DFT results

CaP$_{4}$Ru$_{4}$Sr$_{3}$ in No. 107; optB88-vdW; unit cell volume: 564.5 Å³; number of formula units Z: 2
K2InI5 in C2; r2SCAN+D4; unit cell volume: 778.5 Å³; number of atoms in the cell: 16